First-principles data

According to r²SCAN+rVV10, TaZrS4 [P2/m, #10] has a layer strain when freed of 0.0 %, a layer spacing in the crystal of 5.90 Å and a shortest contact between layers of 3.49 Å.
At the r²SCAN+rVV10 level, Ta3Te2 [I4/mmm, #139] shows a layer strain when freed of 0.0 %, a layer spacing in the crystal of 9.25 Å and a shortest contact between layers of 4.07 Å.
According to r²SCAN+rVV10, SrCoSi [P4/nmm] has a layer strain when freed of 0.0 %, a layer spacing in the crystal of 8.96 Å and a shortest contact between layers of 4.49 Å.
According to r²SCAN+rVV10, AlCuBa [P4/nmm, #129] has a layer strain when freed of 0.0 %, a layer spacing in the crystal of 9.76 Å and a shortest contact between layers of 4.92 Å.